Simulation summary

glassy Nb₀.₅₈La₀.₄₂O₂.₀₈ | r²SCAN+rVV10 (remark: a learned potential made the glass) | vibrational entropy at 300 K: 2.67 k_B per atom | zero-point energy: 64.5 meV/atom
glassy PbO–Bi₂O₃–SiO₂ (57.7 mol% PbO, 19.4 mol% Bi₂O₃, 22.9 mol% SiO₂) | r²SCAN+rVV10 (remark: a learned potential made the glass; the cells have voids) | vibrational entropy at 300 K: 3.48 k_B per atom | zero-point energy: 57.3 meV/atom
glassy HfAlSiZrOxNy (Hf:Al:Si:Zr = 44:29:17:10, O:N = 81:19) | r²SCAN+rVV10 (remark: a learned potential made the glass) | vibrational entropy at 300 K: 2.06 k_B per atom | zero-point energy: 80.6 meV/atom
amorphous Hf72Sr28 oxynitride with 18% N | r²SCAN+rVV10 (remark: a learned potential made the glass) | vibrational entropy at 300 K: 2.73 k_B per atom | zero-point energy: 62.2 meV/atom
glassy La₀.₅Zr₀.₄Hf₀.₁O₁.₇₅ | r²SCAN+rVV10 (remark: a learned potential made the glass) | vibrational entropy at 300 K: 2.74 k_B per atom | zero-point energy: 58.3 meV/atom
glassy C-H-Si (21 at.% H and 17 at.% Si, balance C, 2.788 g/cm3) | r²SCAN+rVV10 (remark: a learned potential made the glass; the glass is under strong stress) | vibrational entropy at 300 K: 0.747 k_B per atom | zero-point energy: 177 meV/atom
amorphous Ge26Si5Se69 | r²SCAN+rVV10 (remark: a learned potential made the glass) | vibrational entropy at 300 K: 4.69 k_B per atom | zero-point energy: 30.3 meV/atom
glassy As–Se (20 at.% As and 80 at.% Se) | r²SCAN+rVV10 (remark: a learned potential made the glass) | vibrational entropy at 300 K: 5.24 k_B per atom | zero-point energy: 25.0 meV/atom
melt-quenched amorphous Hf–Fe (75 at.% Hf and 25 at.% Fe) | r²SCAN (remark: a learned potential made the glass) | vibrational entropy at 300 K: 5.10 k_B per atom | zero-point energy: 22.1 meV/atom
glassy Ge₀.₁₇Sb₀.₃₄Se₀.₄₉ | r²SCAN+rVV10 (remark: a learned potential made the glass) | vibrational entropy at 300 K: 5.24 k_B per atom | zero-point energy: 23.3 meV/atom
glassy Sn₀.₆₂Zn₀.₂₄Hf₀.₁₄O₁.₇₆ | r²SCAN+rVV10 (remark: a learned potential made the glass) | vibrational entropy at 300 K: 2.47 k_B per atom | zero-point energy: 66.4 meV/atom
amorphous Al63Zr37 oxide | r²SCAN+rVV10 (remark: a learned potential made the glass) | vibrational entropy at 300 K: 1.84 k_B per atom | zero-point energy: 81.9 meV/atom
glassy LaSiAlOxNy (La:Si:Al = 59:36:5, O:N = 79:21) | r²SCAN+rVV10 (remark: a learned potential made the glass) | vibrational entropy at 300 K: 2.51 k_B per atom | zero-point energy: 73.1 meV/atom
amorphous Si38Ba35B27 oxide | r²SCAN+rVV10 (remark: a learned potential made the glass) | vibrational entropy at 300 K: 2.32 k_B per atom | zero-point energy: 92.4 meV/atom
glassy SiBaBYOxNy (Si:Ba:B:Y = 84:6:5:5, O:N = 78:22) | r²SCAN+rVV10 (remark: a learned potential made the glass) | vibrational entropy at 300 K: 1.72 k_B per atom | zero-point energy: 103 meV/atom
melt-quenched amorphous Fe₀.₇Ta₀.₀₅B₀.₁₈P₀.₀₇ | r²SCAN (remark: a learned potential made the glass) | vibrational entropy at 300 K: 2.99 k_B per atom | zero-point energy: 48.8 meV/atom